{"compound": "Gd3YO6", "space_group": "R-3", "method": "r²SCAN", "unit cell volume (hexagonal axes) [Å³]": 934.8, "number of atoms in the cell": 60}
{"compound": "CuPt-ordered GaAlAs2", "space_group": "R3m", "method": "GFN1-xTB (tight binding)", "volume of the conventional unit cell (hexagonal axes) [Å³]": 273.8, "number of formula units Z": 3, "volume per atom [Å³]": 22.82}
{"compound": "Zn₄ScGaO₇", "space_group": "P6₃/mmc", "method": "PBEsol", "conventional cell volume (Z = 2) [Å³]": 300.7}
{"compound": "ScHf₂NiIr₂Al₃", "space_group": "Amm2", "method": "r²SCAN", "cell volume V [Å³]": 296.5, "number of atoms in the cell": 18}
{"compound": "IrRe₃", "space_group": "Pm3̄m", "method": "WC", "volume of the conventional unit cell [Å³]": 57.83, "number of atoms in the cell": 4, "volume per atom [Å³]": 14.46}
{"compound": "La₄PdPSeS", "space_group": "P2/m", "method": "HSE06", "volume of the unit cell (Z = 1) [Å³]": 218.8}
{"compound": "YScN2", "space_group": "P4/mmm", "method": "PBE", "unit-cell volume [Å³]": 52.89, "number of formula units Z": 1}
{"compound": "Sc4Mg9N3", "space_group": "R-3m", "method": "r²SCAN", "conventional cell volume (hexagonal axes, 48 atoms) [Å³]": 892.8}
{"compound": "Mg4Sb2Te", "space_group": "R-3m", "method": "vdW-DF-cx", "volume of the unit cell (hexagonal axes, 21 atoms) [Å³]": 550.2, "volume per atom [Å³]": 26.20}
{"compound": "Ag₅SnSb", "space_group": "P4/mmm", "method": "SevenNet-0 (machine-learned potential)", "remark": "doubtful: it relaxed to a cell whose proportions differ from the given one's by over 8%", "conventional cell volume [Å³]": 150.2, "number of atoms in the cell": 7, "volume per atom [Å³]": 21.46}
{"compound": "WPtS₄", "space_group": "R3m", "method": "GFN1-xTB (tight binding)", "remark": "doubtful: it relaxed to a cell whose proportions differ from the given one's by over 8%", "volume of the unit cell (hexagonal axes, Z = 3) [Å³]": 293.2}
{"compound": "Fr₂KMoF₆", "space_group": "Fm3̄m", "method": "r²SCAN+U", "unit-cell volume (Z = 4) [Å³]": 805.2}
{"compound": "InTlBi₂", "space_group": "P3m1", "method": "SevenNet-l3i5 (machine-learned potential)", "unit-cell volume (Z = 1) [Å³]": 170.1}
{"compound": "Mg₂TeSe", "space_group": "P4̄m2", "method": "LDA", "volume of the unit cell [Å³]": 114.2, "number of formula units Z": 1}
{"compound": "Fe2Pt3Ni", "space_group": "P4/mmm", "method": "PBEsol", "unit cell volume (6 atoms) [Å³]": 79.27, "volume per atom [Å³]": 13.21}
{"compound": "Sn₄Se₃S₅", "space_group": "Cm", "method": "rVV10", "unit cell volume [Å³]": 597.8, "number of formula units Z": 2, "volume per atom [Å³]": 24.91}
{"compound": "CaAl₃", "space_group": "Fm3̄m", "method": "LDA", "unit cell volume (Z = 4) [Å³]": 308.5}
{"compound": "ZrWTe₈", "space_group": "P422", "method": "PBEsol", "unit cell volume (10 atoms) [Å³]": 289.2}
{"compound": "Hg₂PCl", "space_group": "P3m1", "method": "PET-MAD-S 1.6 (machine-learned potential)", "volume of the conventional unit cell [Å³]": 113.6, "number of atoms in the cell": 4}
{"compound": "LiCaH₃", "space_group": "Pm3̄m", "method": "PBEsol", "unit cell volume (5 atoms) [Å³]": 45.76}
{"compound": "Zn₈In", "space_group": "I4/mmm", "method": "r²SCAN", "unit cell volume [Å³]": 281.6, "number of formula units Z": 2}
{"compound": "LuF₃", "space_group": "P3̄m1", "method": "r²SCAN", "unit cell volume [Å³]": 55.61, "number of formula units Z": 1, "volume per atom [Å³]": 13.90}
{"compound": "LiPH₂Se₂", "space_group": "C2/m", "method": "r²SCAN+D4", "cell volume V [Å³]": 441.1, "number of atoms in the cell": 24}
{"compound": "Zr4NiPd", "space_group": "I422", "method": "MACE-MPA-0 (machine-learned potential)", "unit-cell volume (Z = 2) [Å³]": 235.7}
{"compound": "HgZn₂Te₃", "space_group": "Cc", "method": "HSE06+D3", "unit cell volume (24 atoms) [Å³]": 703.9, "volume per atom [Å³]": 29.33}
{"compound": "Rb2La2ZnTe5", "space_group": "P21/m", "method": "r²SCAN+rVV10", "cell volume V [Å³]": 795.0, "number of atoms in the cell": 20}
{"compound": "Ti₂Au₃", "space_group": "Cmcm", "method": "PBEsol", "volume of the unit cell (20 atoms) [Å³]": 328.5}
{"compound": "La₆AuIn₃", "space_group": "Pnnm", "method": "r²SCAN", "unit cell volume [Å³]": 650.6, "number of atoms in the cell": 20}
{"compound": "CaFe₄Sb₁₂", "space_group": "Im3̄", "method": "revPBE", "unit cell volume [Å³]": 792.5, "number of atoms in the cell": 34}
{"compound": "Ca₅ZnO₆", "space_group": "P2/m", "method": "MACE-MPA-0 (machine-learned potential)", "volume of the unit cell [Å³]": 161.3, "number of formula units Z": 1, "volume per atom [Å³]": 13.45}
{"compound": "TiMoN₂", "space_group": "P6₃/mmc", "method": "PBE", "unit cell volume (Z = 2) [Å³]": 79.40}
{"compound": "AlNO₄", "space_group": "P2₁", "method": "PBE+D3", "unit cell volume (12 atoms) [Å³]": 134.2}